Q: What does DFT (r2SCAN) give for Y2AlSi3 (space group Fmmm)?
A: The hyperbolic window width is 0.00 eV and the average imaginary part of the interband relative permittivity (800–2500 nm) is 38.

Q: What does r2SCAN + spin-orbit coupling give for BaTeO3 (space group P21/m)?
A: The valence-band spin-splitting energy is 0.00 meV, the valence-band spin-splitting strength αv is 0.00 eV Å, the magnitude of the conduction-band spin splitting is 0.00 meV and the spin-splitting strength α in the conduction band is 0.00 eV Å.